DFT results

Formula & Space group & Functional & Result \\
\hline
Al9Ni4Pt2 & R3, rhombohedral & GAM & unit cell volume (hexagonal axes, 45 atoms) 659.2 Å³; volume per atom 14.65 Å³ \\
Nb6GaSn & Pm-3, cubic & DFT (PBEsol) & volume of the unit cell 139.8 Å³; number of formula units Z 1; volume per atom 17.48 Å³ \\
Cs3TaO4 & Imm2, orthorhombic & HSE06 hybrid DFT & unit cell volume 434.3 Å³; number of atoms in the cell 16 \\
HfSn2GeO8 & Cmm2, orthorhombic & DFT-LDA & cell volume 270.8 Å³; number of atoms in the cell 24 \\